DFT results

When SnIrS₃ (P2₁/m, no. 11) is calculated with r²SCAN+rVV10, the states at the Fermi level is 0.29 per eV per atom.
When La₆PdZn₅ (Cmmm, no. 65) is calculated with r2SCAN, the states at the Fermi level is 0.91 per eV per atom.
When YRhPt₂Si₂ (P3̄m1, no. 164) is calculated with r2SCAN, the states at the Fermi level is 0.31 per eV per atom.
When Sc₃Pd₄P₄ (Immm, no. 71) is calculated with r2SCAN, the states at the Fermi level is 0.27 per eV per atom.